| formula | space group | theory | min. optical phonon freq. at Γ (imag. as negative) [cm⁻¹] |
|---|---|---|---|
| RhSn2 | I4/mcm | HSE06 hybrid DFT | 95.85 |